Within SevenNet-0 (machine-learned potential), scandium tin bismuth oxide (ScSn2BiO6) (Imm2) is found to have a cell volume (Z = 2) of 312.7 Å³.

Within r²SCAN+D4, As3PTe2S3 (P21/m) is found to have a cell volume (Z = 2) of 515.5 Å³.

dimolybdenum phosphide (Mo2P) (I41/amd) was studied in DFT-PBE, where its cell volume (12 atoms) equals 187.3 Å³ and its volume per atom equals 15.61 Å³.

Within MACE-MPA-0 (machine-learned potential), Ta2W2Ag (I4/mmm) (remark: doubtful: it relaxed to a cell whose proportions differ from the given one's by over 8%) is found to have a cell volume of 177.2 Å³ and a number of atoms in the cell of 10.

intermetallic ThRhBi (F-43m) was studied in DFT-r2SCAN, where its cell volume (12 atoms) equals 313.3 Å³.

Te4AsP3S2 (Cm) was studied in r²SCAN+D3(BJ), where its cell volume equals 521.1 Å³ and its number of atoms in the cell equals 20.

silver cadmium gallium telluride (AgCd2GaTe4) (I-42m) was studied in DFT-r2SCAN, where its cell volume equals 527.1 Å³ and its number of formula units Z equals 2.

Na2Li2TaNb3O12 (R3) was studied in MACE-MPA-0 (machine-learned potential), where its cell volume (hexagonal axes, 60 atoms) equals 714.0 Å³.

Rb2Mg3SiAs4 (C222) was studied in r²SCAN+rVV10, where its cell volume (20 atoms) equals 530.4 Å³.

Within DFT-PBE, InGa5P2As4 (Pm) is found to have a cell volume (Z = 1) of 286.0 Å³.

Within DFT-PBEsol, LaYTe2F2 (P2/m) is found to have a cell volume (Z = 2) of 307.5 Å³.

Within DFT-r2SCAN, V3NbRu2 (P4/mmm) is found to have a cell volume of 84.39 Å³ and a number of formula units Z of 1.

Within OFR2, NiAs-type beryllium telluride is found to have a cell volume of 76.27 Å³, a number of atoms in the cell of 4 and a volume per atom of 19.07 Å³.

Within SevenNet-l3i5 (machine-learned potential), ruthenium zirconium nitride (RuZr2N3) (P-3m1) is found to have a cell volume of 71.50 Å³ and a number of atoms in the cell of 6.

yttrium gold sulfide (Y2AuS) (Cmcm) was studied in DFT-r2SCAN, where its cell volume equals 365.0 Å³, its number of formula units Z equals 4 and its volume per atom equals 22.81 Å³.

sodium silver thallium fluoride (Na2AgTlF6) (R3) was studied in DFT-HSE06, where its cell volume (hexagonal axes) equals 465.0 Å³ and its number of atoms in the cell equals 30.